## strontium metasilicate in Pm-3m, No. 221
r2SCAN, averaged at 300 K, over all directions results
⟨mh*⟩: 1.58 mₑ